doubly substituted Ni<sub>13</sub>In<sub>9</sub> (Ni → Pt at 5 of 13 Ni sites, In → Al at 4 of 9 In sites) by r²SCAN → ΔV/V on formation from the elements -10.2 %, formation enthalpy -0.503 eV/atom, energy relative to competing phases 0.074 eV/atom
doubly substituted Ag<sub>3</sub>Sn (Ag → Au at 4 of 18 Ag sites, Sn → In at 1 of 6 Sn sites) by r²SCAN → ΔV/V on formation from the elements -5.48 %, formation enthalpy -0.0545 eV/atom, energy relative to competing phases 0.029 eV/atom
Bi-alloyed Cu₉Al₄ (Bi site fraction 3/16 on the Al sublattice) by r²SCAN (remark: it fails the test of stability) → ΔV/V on formation from the elements -5.92 %, formation enthalpy -0.108 eV/atom, energy relative to competing phases 0.090 eV/atom
Cu<sub>6</sub>Sn<sub>5</sub>:Ag (4 Ag_Cu per 12 Cu sites) by r²SCAN → ΔV/V on formation from the elements -3.19 %, formation enthalpy -0.00126 eV/atom, energy relative to competing phases 0.039 eV/atom
PdAl with Sb on 4 of 12 Al sites by r²SCAN (remark: it fails the test of stability) → ΔV/V on formation from the elements -9.82 %, formation enthalpy -0.646 eV/atom, energy relative to competing phases 0.12 eV/atom
Pd<sub>5</sub>Al<sub>3</sub>:Ag (8 Ag_Pd per 20 Pd sites) by r²SCAN (remark: it fails the test of stability) → ΔV/V on formation from the elements -5.53 %, formation enthalpy -0.5717 eV/atom, energy relative to competing phases 0.1284 eV/atom
PdSb by r²SCAN → ΔV/V on formation from the elements -11.3 %, formation enthalpy -84.2 kJ/mol, energy relative to competing phases -6.6 kJ/mol, tensile modulus 92.5 GPa, modulus of hydrostatic compression 115 GPa, shear modulus 34 GPa
Ni<sub>2</sub>In:Al (4 Al_In per 8 In sites) by r²SCAN (remark: it fails the test of stability) → ΔV/V on formation from the elements -12.2 %, formation enthalpy -0.276 eV/atom, energy relative to competing phases 0.082 eV/atom
doubly substituted AgAl (Ag → Cu at 1 of 10 Ag sites, Al → Zn at 3 of 10 Al sites) by r²SCAN → ΔV/V on formation from the elements -0.225 %, formation enthalpy 0.0000781 eV/atom, energy relative to competing phases 0.048 eV/atom
compound Pt<sub>7</sub>Sb by r²SCAN → ΔV/V on formation from the elements -8.23 %, formation enthalpy -76.00 kJ/mol, energy relative to competing phases 15.2 kJ/mol, tensile modulus 103 GPa, modulus of hydrostatic compression 240 GPa, shear modulus 36 GPa
doubly substituted Cu<sub>5</sub>Sn<sub>4</sub> (Cu → Ni at 2 of 15 Cu sites, Sn → Ga at 4 of 12 Sn sites) by r²SCAN → ΔV/V on formation from the elements -6.96 %, formation enthalpy -0.1011 eV/atom, energy relative to competing phases 0.0229 eV/atom
compound PdSn<sub>2</sub> by r²SCAN → ΔV/V on formation from the elements -6.52 %, formation enthalpy -121.41 kJ/mol, energy relative to competing phases -7.08 kJ/mol, tensile modulus 89.100 GPa, modulus of hydrostatic compression 92.7 GPa, shear modulus 33.2 GPa
Ni13In9 with Zn on 5 of 13 Ni sites and Pb on 3 of 9 In sites by r²SCAN (remark: it fails the test of stability) → ΔV/V on formation from the elements -8.48 %, formation enthalpy -0.0373 eV/atom, energy relative to competing phases 0.17 eV/atom
Cu5Sn4 with Au on 7 of 15 Cu sites and Pb on 5 of 12 Sn sites by r²SCAN → ΔV/V on formation from the elements -1.57 %, formation enthalpy -0.0537 eV/atom, energy relative to competing phases 0.047 eV/atom
Ni13Ga9 with Sn on 4 of 9 Ga sites by r²SCAN → ΔV/V on formation from the elements -16.05 %, formation enthalpy -0.2987 eV/atom, energy relative to competing phases 0.0286 eV/atom
compound PtGa<sub>2</sub> by r²SCAN → ΔV/V on formation from the elements -2.71 %, formation enthalpy -182.4 kJ/mol, energy relative to competing phases -12.6 kJ/mol, tensile modulus 66.7 GPa, modulus of hydrostatic compression 135 GPa, shear modulus 24 GPa
Ag<sub>9</sub>In<sub>4</sub>:Cu (7 Cu_Ag per 36 Ag sites) by r²SCAN → ΔV/V on formation from the elements -6.86 %, formation enthalpy -0.0373 eV/atom, energy relative to competing phases 0.016 eV/atom
AuIn<sub>2</sub>:Sn (3 Sn_In per 14 In sites) by r²SCAN → ΔV/V on formation from the elements 1.94 %, formation enthalpy -0.2803 eV/atom, energy relative to competing phases 0.0017 eV/atom
doubly substituted AuAl<sub>2</sub> (Au → Pd at 3 of 7 Au sites, Al → Sn at 3 of 14 Al sites) by r²SCAN (remark: it fails the test of stability) → ΔV/V on formation from the elements 5.86 %, formation enthalpy -0.483 eV/atom, energy relative to competing phases 0.060 eV/atom
Ag<sub>2</sub>Ga:Pb (4 Pb_Ga per 9 Ga sites) by r²SCAN (remark: it fails the test of stability) → ΔV/V on formation from the elements -3.33 %, formation enthalpy 0.0742 eV/atom, energy relative to competing phases 0.080 eV/atom
Au<sub>4</sub>Al:Pt (3 Pt_Au per 16 Au sites) by r²SCAN (remark: it fails the test of stability) → ΔV/V on formation from the elements -1.75 %, formation enthalpy -0.322 eV/atom, energy relative to competing phases 0.063 eV/atom
NiZn:Ga (3 Ga_Zn per 10 Zn sites) by r²SCAN → ΔV/V on formation from the elements -11.51 %, formation enthalpy -0.3066 eV/atom, energy relative to competing phases -0.0089 eV/atom
compound Pd<sub>5</sub>Ga<sub>2</sub> by r²SCAN → ΔV/V on formation from the elements -9.16 %, formation enthalpy -391.3 kJ/mol, energy relative to competing phases 0.476 kJ/mol, tensile modulus 154 GPa, modulus of hydrostatic compression 168 GPa, shear modulus 57 GPa
Au<sub>3</sub>In<sub>2</sub>:Ni (1 Ni_Au per 12 Au sites) by r²SCAN → ΔV/V on formation from the elements -0.152 %, formation enthalpy -0.207 eV/atom, energy relative to competing phases 0.0053 eV/atom